Calculated properties

hexagonal Pb2ZnZr6 (P-62m); DFT-r2SCAN; formation energy per atom: -0.30 eV/atom
tetragonal Ti5Te4 (I4/m); DFT-r2SCAN; DOS at the Fermi level: 0.52 per eV per atom